Calculated properties

- CsLaFe4P4 (P4/mmm): HSE06 calculated VBM–CBM gap 0.00 eV
- Cu2GaAlS4 (I-42m): HSE12s calculated VBM–CBM gap 2.46 eV
- Ba23PbMo8O48 (P-1): HSEsol calculated VBM–CBM gap 2.69 eV
- C6H16FeN2O6P2 (P-1): HSE06 calculated VBM–CBM gap 3.39 eV
- Pb2NiTeO6 (Fm-3m): r2SCAN+U calculated VBM–CBM gap 2.68 eV
- NaAg2PS4 (I-42m): r2SCAN calculated VBM–CBM gap 2.03 eV
- SnC2O4 (C2/c): GW (G₀W₀@r2SCAN) calculated VBM–CBM gap 5.25 eV
- SrAcFeO4 (I4mm), spin-parallel state: PBEsol calculated VBM–CBM gap 0.00 eV
- Zr5ZnSb2 (I4/mcm): r2SCAN calculated VBM–CBM gap 0.00 eV
- TaWV2C4 (C2/m): HSE03 calculated VBM–CBM gap 0.00 eV
- ordered Hf2.5Zr0.5S (C2): BEEF-vdW calculated VBM–CBM gap 0.00 eV
- ZnAl4P2Se4 (C222): HSE06 calculated VBM–CBM gap 2.79 eV
- cubic perovskite RbPaO3: HSE06 calculated VBM–CBM gap 4.97 eV
- Cs2KMoCl6 (Fm-3m): r2SCAN+U+rVV10 calculated VBM–CBM gap 3.82 eV
- SnO(SeO3) (Ima2): HSE06 calculated VBM–CBM gap 3.74 eV
- BaSr2RhO6 (P2_1/c): HSE06 calculated VBM–CBM gap 1.51 eV
- Rh7Sn (P4/mmm): r2SCAN calculated VBM–CBM gap 0.00 eV
- GaAlSb2 (R3m): G0W0 with spin-orbit coupling calculated VBM–CBM gap 0.98 eV
- BaCuN (P4_2/mmc): HSE06 calculated VBM–CBM gap 0.00 eV
- Cs3Rb2NpO6 (C2/m): HSE06 calculated VBM–CBM gap 3.25 eV
- C12H10ClFN2O2 (P-1): HSE06 calculated VBM–CBM gap 3.84 eV
- CdTe (Pnma): B3PW91 calculated VBM–CBM gap 2.00 eV [experiment: CdTe (F-43m): band gap = 1.5 eV (bulk)]
- In3GaAl2N6 (Pm), Pm configuration, 50% heteroatomic pairs: DD-RSH-CAM calculated VBM–CBM gap 2.01 eV
- AcAg2BSe4 (I222): r2SCAN calculated VBM–CBM gap 0.49 eV